DFT results

r²SCAN run on Cu₂ZnSnSe₂S₂ [Fmm2], m/n superlattice, m = 1, n = 1 finished: ω_max(Γ) of the simulation cell = 315.6 cm-1
r2SCAN+D3(BJ) run on GeBr₃ [R3̄] finished: calculated lowest direct bandgap = 3.171 eV
r2SCAN+U run on NiHf(BO₃)₂ [R3̄] (remark: without LO-TO splitting) finished: highest phonon wavenumber at q = 0 (without LO–TO splitting) = 1243 cm-1
r²SCAN run on Ca₃ScPd₄ [P4/mmm] finished: reflectance at 450 nm = 44 %, reflectance at 550 nm = 61 %, reflectance at 633 nm = 71 %, reflectance at 650 nm = 72 %
r2SCAN+rVV10 run on C₈H₆Cd₂I₄N₄ [P2₁/c] finished: Cd-site Vzz = -2.22 ×10²¹ V/m², (Vxx − Vyy)/Vzz at the Cd site = 0.50
r²SCAN run on CdBeS2 [I-42d] finished: electron–LO-phonon coupling constant αe = 0.729, polaron binding energy for electrons = 32 meV, e⁻ polaron eff. mass = 0.32 m0, hole Fröhlich coupling constant = 1.14, binding energy E_pol of a hole polaron = 51 meV
r2SCAN+rVV10 run on C₄H₃₂N₂O₂₀P₄Zn [P1̄] finished: valence-band separation Ev1 − Ev2 = 0.17 eV
r2SCAN+rVV10 run on C₈H₂₀Cl₄CuN₂O₄ [P2₁/c] finished: average Bader volume of N = 12.6 Å³, average Bader volume of H = 5.0 Å³, average Bader volume of Cu = 11.1 Å³, average Bader volume of C = 7.7 Å³, average Bader volume of O = 18.2 Å³, average Bader volume of Cl = 29.1 Å³
r²SCAN run on Y₂Pt₇Ga₁₂ [P6̄] finished: electronic DOS at the Fermi energy = 0.20 per eV per atom
r²SCAN run on Y₂AgAu₂ [P4/mbm] finished: number of 4d electrons per yttrium atom in filled states = 2.1, occupied Y 4d band center relative to the Fermi level = -2.56 eV, number of 4d electrons per silver atom in filled states = 9.8, occupied Ag 4d band center relative to the Fermi level = -4.61 eV, number of 5d electrons per gold atom in filled states = 9.6, occupied Au 5d band center relative to the Fermi level = -5.26 eV
r²SCAN run on Pd7AgSe2 [I4/mmm] finished: formation energy from the elements = -0.12 eV per atom
r²SCAN run on Fe₄CoAl₂ [R3̄m] finished: atomic volume = 12.0 A^3/atom
r²SCAN run on W₃Ni₂Ir₂ [Cmmm] finished: number of 5d electrons per tungsten atom in filled states = 5.0, occupied W 5d band center relative to the Fermi level = -3.09 eV, number of 3d electrons per nickel atom in filled states = 8.8, occupied Ni 3d band center relative to the Fermi level = -2.24 eV, number of 5d electrons per iridium atom in filled states = 7.8, occupied Ir 5d band center relative to the Fermi level = -3.61 eV
SevenNet-l3i5 (machine-learned potential) run on K₃Mg₂BiO₆ [C2/m] finished: atomic volume = 14.3 A^3/atom
r2SCAN+U run on HgInNpI₆ [P312] finished: site-resolved magnetic moment (Np) = 3.86 Bohr magnetons
r2SCAN with HSE06 band edges run on CuAl3As2Se2 [P-4m2], Mg on Al's site, site 2f at 0.5 0.5 0.25, in the growth that favours it most finished: formation energy at the VBM for charge state 0 = 1.45 eV, formation energy at the VBM for charge state -1 = 1.59 eV
r²SCAN run on VAs (vanadium arsenide) [I4₁md] finished: L* = 74, redness (a*) = 2, b* (CIELAB color) = 3, C* (CIELAB color) = 4
r2SCAN+rVV10 run on C₂₀H₁₆Cl₄ [P1̄] finished: shortest C–H distance = 1.08 angstrom, first-neighbor distance r(C–C) = 1.39 angstrom, shortest C–Cl distance = 1.71 angstrom
r²SCAN run on Gd₃BiO₃ [C2/m] finished: number of 5d electrons per gadolinium atom in filled states = 1.4, occupied Gd 5d band center relative to the valence band maximum = -4.91 eV, number of 4f electrons per gadolinium atom in filled states = 7.1, occupied Gd 4f band center relative to the valence band maximum = -5.90 eV, number of 6s electrons per bismuth atom in filled states = 1.6, occupied Bi 6s band center relative to the valence band maximum = -10.97 eV
r²SCAN run on LaMgPd [P6̄2m] finished: density = 6.21 g cm⁻³, formation energy with respect to competing phases = -10 meV/atom, cohesive energy per atom = 3.91 eV per atom, D(EF) = 0.72 per eV per atom
r²SCAN run on BaCeCrN₄ [P2₁/m] finished: average Bader volume of Ba = 26.0 Å³, average Bader volume of Ce = 16.7 Å³, average Bader volume of Cr = 7.4 Å³, average Bader volume of N = 16.4 Å³
r²SCAN run on HfFe₃Co₈Ga₄ [R3̄m] finished: net magnetization = 1.03 μB per atom
GGA-PBEsol run on Al₄SnSiSe₂ [I4̄] finished: formation energy from the elements = -0.22 eV per atom
r²SCAN run on CaSc₃Se₄ [P4/mmm] finished: small-sphere absorption in water over the 400–700 nm range = 19 μm²/μm³, small-sphere absorption in water over the 700–1350 nm range = 25 μm²/μm³
r²SCAN run on Zr3Ni3As4 [I-43d] finished: C11 = 260 GPa, C12 = 94.3 GPa, C44 = 70.3 GPa
HSE run on MgMn₂O₄ (magnesium manganite) [P2₁] finished: calculated Eg^dir = 2.82 eV
r²SCAN run on TiAgB [Cmcm] finished: D(E) averaged from about 0.2 eV below to about 0.2 eV above EF = 0.398 states/eV per atom
r²SCAN run on beta-Ga2O3 [C2/m], Fe on Ga's site next to S on O's site (remark: Fe_Ga–S_O(+4) may not be converged; S_O(+4) may not be converged; the host may rearrange around S_O(+4)) finished: complex binding energy (positive means attraction) for Fe_Ga⁰ + S_O⁺⁴ -> (Fe_Ga–S_O)⁺⁴ = 0.24 eV
HSE03 run on Nb2GeC MAX phase [P63/mmc] (remark: without LO-TO splitting) finished: highest phonon wavenumber at q = 0 (without LO–TO splitting) = 633 cm-1
r²SCAN run on Ti₃Mn₃SiAs₂ [P6̄2m] finished: Ti-site Vzz = -3.28 ×10²¹ V/m², (Vxx − Vyy)/Vzz at the Ti site = 0.37, abs(CQ) for Ti = 19.6 MHz, max. NQR freq. (Ti) = 4.14 MHz, Mn-site Vzz = 0.94 ×10²¹ V/m², (Vxx − Vyy)/Vzz at the Mn site = 0.30
r²SCAN run on Sr₂Zn₇ [Cmcm], (100)-oriented surface finished: workfunction = 2.45 eV
HSE06 + SOC run on BiMgO(AsO₄) [P1̄], electron transport finished: thermoelectric power at 300 K and a carrier density of 1e+18 cm⁻³ = -620 μV K⁻¹, thermoelectric power at 300 K and a carrier density of 1e+19 cm⁻³ = -423 μV K⁻¹, thermoelectric power at 300 K and a carrier density of 1e+20 cm⁻³ = -234 μV K⁻¹, thermoelectric power at 300 K and a carrier density of 1e+21 cm⁻³ = -85 μV K⁻¹